Calculated properties

Hf3Rh4Ge2Si2 in Immm by r²SCAN => elastic stiffness C11 281 GPa, elastic stiffness C12 152 GPa, elastic stiffness C13 141 GPa, elastic stiffness C22 328 GPa, elastic stiffness C23 118 GPa, elastic stiffness C33 348 GPa
tetragonal Al2GaSc3 in P4/mmm, tetragonal by r²SCAN => elastic stiffness C11 99.2 GPa, elastic stiffness C12 74.0 GPa, elastic stiffness C13 74.1 GPa, elastic stiffness C33 96.4 GPa, elastic stiffness C44 91.5 GPa, elastic stiffness C66 91.5 GPa
triclinic CdHK2S4Sb in P-1, triclinic by r2SCAN+rVV10 => elastic stiffness C45 -0.2 GPa, elastic stiffness C46 -0.2 GPa, elastic stiffness C56 0.1 GPa
triclinic FMgMn5O9 in P1, triclinic by r2SCAN+U => elastic stiffness C11 275 GPa, elastic stiffness C12 31.7 GPa, elastic stiffness C13 57.2 GPa, elastic stiffness C22 94.8 GPa, elastic stiffness C23 31.6 GPa, elastic stiffness C33 184 GPa
monoclinic Au2Pd3Zn2 in C2/m, monoclinic by r²SCAN => elastic stiffness C46 5.3 GPa
orthorhombic AuLaPd2 in Pmma, orthorhombic by r²SCAN => elastic stiffness C44 38.0 GPa, elastic stiffness C66 38.1 GPa
orthorhombic AsPSr2Zn in Cmc2_1, orthorhombic by r2SCAN+rVV10 => elastic stiffness C44 25.0 GPa, elastic stiffness C55 41.6 GPa, elastic stiffness C66 40.8 GPa
orthorhombic C6H12CuN2O8 in Fdd2, orthorhombic by r2SCAN+rVV10 => elastic stiffness C44 9.2 GPa, elastic stiffness C55 10.4 GPa, elastic stiffness C66 12.5 GPa